Calculated properties

When the La-Ti-Fe compound LaTi2Fe9 in R-3m, No. 166 is calculated with r²SCAN with spin–orbit coupling, the MAE/V is 0.60 MJ/m³, the E_MCA is 0.058 meV per magnetic atom, the magnetocrystalline anisotropy field μ₀H_A is 1.2 T, the magnetic hardness parameter κ is 0.71, the upper bound on (BH)_max is 298 kJ/m³ and the μ₀M_spin is 1.22 T.
When potassium lithium chromium chloride (K2LiCrCl6) in P-3m1, No. 164 is calculated with r²SCAN with spin–orbit coupling, the MAE/V is 0.0033 MJ/m³ and the E_MCA is 0.0048 meV per magnetic atom.
We ran r²SCAN with spin–orbit coupling on K2Mn(SO4)2·2H2O in P-1, No. 2 and found that its MAE/V is 0.012 MJ/m³ and its E_MCA is 0.017 meV per magnetic atom.
We ran r²SCAN with spin–orbit coupling on Ti2FeIr2CuAl2 in P-4m2, No. 115 and found that its MAE/V is 1.44 MJ/m³.
When chromium titanium vanadium sulfide (CrTiVS4) in Cm, No. 8 is calculated with r²SCAN with spin–orbit coupling, the MAE/V is 0.033 MJ/m³ and the E_MCA is 0.0081 meV per magnetic atom.